Computed values

Crystal & Space group & Theory & ε(0) \\
\hline
orthorhombic manganese silicon nitride (MnSiN2) & Pna21, No. 33 & r²SCAN and HSE06 & 9.8 \\
Li3TaO4 & Pmn21 & r²SCAN & 6.1 \\